DFT results

formula; symmetry; lab value; method; crystallographic density Dx [g cm⁻³]; mean nearest-neighbour distance [Å]; a-axis length [Å]; average of the 6 shortest interatomic distances from the Mg site [Å]
C15 LaMg2; Fd-3m; density = 3.677 g/cm³, a = 8.77 Å (Cu2Mg type (C15)); DFT (PBEsol); 3.806; 3.246; 8.683; 3.070